First-principles data

1. SnCu2SrSe4 [I222, No. 23]: r²SCAN+rVV10 heat of formation -0.78 eV atom⁻¹
2. W2O2Cl5F [C2/m, No. 12]: rVV10 heat of formation -1.56 eV atom⁻¹
3. Gd4Si3S12 [P21/c, No. 14]: DFT-r2SCAN heat of formation -1.62 eV atom⁻¹
4. In6Sn8S19 [P1]: DFT-r2SCAN heat of formation -0.59 eV atom⁻¹
5. AlTaGe [Cmcm, No. 63]: DFT-PBEsol heat of formation -0.20 eV atom⁻¹
6. ZrCu2MgTe4 [I-42m, No. 121]: r²SCAN+rVV10 heat of formation -0.52 eV atom⁻¹
7. GaAl4P5 [Imm2]: DFT-PBEsol heat of formation -0.54 eV atom⁻¹
8. YRbGeO4 [Pnma, No. 62]: r²SCAN+rVV10 heat of formation -2.60 eV atom⁻¹